trigonal Zr₂TiC₃ (space group P-3m1), (10-12)-oriented surface
functional: DFT (r2SCAN)
remark: on (10−12), N next to Zr, H to C
r2SCAN final-state (FS) energy of NH₃ split into neighbouring adsorbates: -0.52 eV